First-principles data

| formula | symmetry | case | method | result |
|---|---|---|---|---|
| monoclinic NbTlO$_4$ | P2/c | - | HSE12s+SOC | lowest optical phonon at the zone centre (negative if imaginary) 88.46 cm⁻¹ |
| monoclinic GaTe | C2/m | fluorine atom occupying a tellurium lattice site, 4i site at (0.04, 0, 0.33), under the growth conditions most favorable for the defect | r²SCAN+rVV10 with HSE06 band edges | formation energy with Fermi level at valence band top (charge +1) 1.15 eV; formation energy with Fermi level at valence band top (charge 0) 1.91 eV; formation energy with Fermi level at valence band top (charge -1) 2.38 eV; formation energy with Fermi level at valence band top (charge -2) 4.21 eV; formation energy with Fermi level at valence band top (charge -3) 5.38 eV |
| γ-MoC | P-6m2 | - | r²SCAN | interband ε2 (0.5 eV) 2.9; interband ε2 (0.75 eV) 5.6; interband ε2 (1 eV) 8.7; interband ε2 (1.25 eV) 11; interband ε2 (1.5 eV) 12; interband ε2 (2 eV) 16 |
| hexagonal Be$_3$ZnKF$_9$ | P$\bar{6}$c2 | (11$\bar{2}$0) slab, top layer a half layer of Be$_2$F$_4$, then F, from the bulk band edges | r²SCAN | surface ionization energy 9.42 eV |
| rhombohedral VTa$_3$Se$_8$ | R$\bar{3}$m | - | r²SCAN+rVV10 | states at the Fermi level 0.35 per eV per atom |
| tetragonal SnCu$_2$Hf$_2$ | P4/mbm | - | r²SCAN | absorption of a small sphere in water (400 to 700 nm) 15 μm²/μm³; absorption of a small sphere in water (700 to 1350 nm) 4.9 μm²/μm³ |
| rhombohedral IrLaBa$_3$O$_6$ | R$\bar{3}$c | - | r²SCAN | strongest Raman line 443 cm-1; strongest Raman line percent of area 36; strongest Raman line efficiency 320 ×10⁻⁹ per cm per sr; total Raman efficiency 910 ×10⁻⁹ per cm per sr; mean electronic permittivity 4.84 |
| Hf4FeP | P4/mcc | - | r²SCAN | states at Fermi level with spin-orbit coupling 0.68 per eV per atom; cohesive energy with spin-orbit coupling 5.87 eV/atom |
| beta-Ga2O3 | C2/m | Li on Ga's site next to S on O's site | HSE | transition level above valence band (+2/0) 2.44 eV; transition level below conduction band (+2/0) 1.74 eV; transition level above valence band (0/-2) 2.54 eV; transition level below conduction band (0/-2) 1.65 eV |
| triclinic Ti$_{18}$Mn$_3$BaO$_{38}$ | P$\bar{1}$ | - | r²SCAN+U shifted to the HSE06 gap | refractive index at long wavelengths 2.53; electronic permittivity 6.40; refractive index at 589 nm 2.20; birefringence at long wavelengths 0.288; birefringence at 589 nm 0.359; onset of direct absorption at 1 per μm 1.13 eV |
| Ag3Bi3SnSe8 | R-3m | - | r²SCAN+rVV10 | states at the Fermi level 0.015 per eV per atom |
| monoclinic GaInSr$_2$N | P2$_1$/m | - | r²SCAN+rVV10 | quadrupole coupling size (Ga) 61.5 MHz; highest NQR line (Ga) 32.2 MHz; field gradient Vzz (N) 1.66 ×10²¹ V/m²; field gradient's asymmetry (N) 0.57; quadrupole coupling size (N) 0.821 MHz; highest NQR line (N) 0.733 MHz |